Simulation summary

Mn2GaAlPb2 (P4mm) by r²SCAN => cell volume 123.7 Å³, number of formula units Z 1
tetragonal Ca1 Cu2 La2 O6 (I4/mmm) by r²SCAN => cell volume 280.9 Å³, number of formula units Z 2
cubic Cu1 Rh2 V1 (Fm-3m) by HSE06 => cell volume (16 atoms) 205.5 Å³, volume per atom 12.84 Å³
antiferroelectric orthorhombic sodium niobium oxide (Pbcm) by MS2 => cell volume (40 atoms) 473.6 Å³